Formula, Symmetry, Theory, Result
Al5Co4Mo, #123, HSE03, unit cell volume 118.8 Å³; number of formula units Z 1
Zn2Ni5Cu, #139, HSEsol, unit cell volume (Z = 2) 176.4 Å³
Ca2AsCl, #156, MS2, unit cell volume 120.8 Å³; number of atoms in the cell 4; volume per atom 30.19 Å³
PdZr4As, #124, r²SCAN, unit cell volume (12 atoms) 240.7 Å³
MgS, F-43m, r2SCAN+rVV10, unit cell volume (8 atoms) 180.0 Å³
Mo2VTi2, #166, GGA-PBEsol, "unit cell volume (hexagonal axes, 15 atoms) 224.6 Å³"
Ti6C5F, P-3m1, r²SCAN, unit cell volume (12 atoms) 127.1 Å³; volume per atom 10.59 Å³
InMnCaCl5, #15, r2SCAN+U+rVV10, unit cell volume 928.3 Å³; number of formula units Z 4
Al4GeO4, #36, SevenNet-l3i5 (machine-learned potential), unit cell volume 579.1 Å³; number of atoms in the cell 36
ordered HgSe0.4Te0.6, #44, GGA-PBEsol, unit cell volume 643.7 Å³; number of atoms in the cell 20
CuCo, #187, GGA-PBEsol, unit cell volume 21.70 Å³; number of atoms in the cell 2; volume per atom 10.85 Å³
AlTa3N4, P63/mmc, GGA-PBEsol, unit cell volume (Z = 2) 160.5 Å³; volume per atom 10.03 Å³
BiNi2Y5, #140, r²SCAN, unit cell volume (32 atoms) 801.0 Å³
Li2SiP2, #9, r2SCAN+rVV10, unit cell volume (20 atoms) 340.0 Å³; volume per atom 17.00 Å³
AlMn2Ge2, #65, r²SCAN, unit cell volume 2366 Å³; number of atoms in the cell 140
BiInK2I6, #225, GGA-PBEsol, unit cell volume 1874 Å³; number of formula units Z 4
C16H11N3, #2, r2SCAN+D3(BJ), unit cell volume (Z = 2) 570.1 Å³
Ga5InB2As8, #160, GFN1-xTB (tight binding), unit cell volume (hexagonal axes) 1024 Å³; number of formula units Z 3; volume per atom 21.34 Å³
Ba4O2TeSe, #38, r²SCAN, unit cell volume 512.4 Å³; number of formula units Z 2
PtPdSe2, #12, PBE+D3(BJ), unit cell volume 305.0 Å³; number of atoms in the cell 16
Sc2Sn2Te5, #164, rVV10, unit cell volume (Z = 1) 290.2 Å³
anti-La2O3-type magnesium nitride, -, GGA-PBEsol, unit cell volume 57.50 Å³; number of formula units Z 1; volume per atom 11.50 Å³
hafnium(IV) nitride (Hf3N4), #220, PET-OMat-S (machine-learned potential), unit cell volume 434.6 Å³; number of formula units Z 4
Cu2NbZr3, #123, r²SCAN, unit cell volume (Z = 1) 110.4 Å³